Calculated properties

Formula  Space group  Theory  Result
NiPd6InTe  I4/mmm, #139  DFT-PBEsol  ΔEf -0.30 eV/atom
anti-PbCl2-type rubidium telluride  -  r2SCAN+rVV10  m*_DOS (electrons) 0.27 m0; 300 K effective density of conduction-band states NC 3.5e+18 cm⁻³; gap to the next-higher conduction band 1.02 eV; hole effective mass 4.8 m0; hole DOS mass mdh 6.4 m0; valence band effective density of states Nv at room temperature 4.1e+20 cm⁻³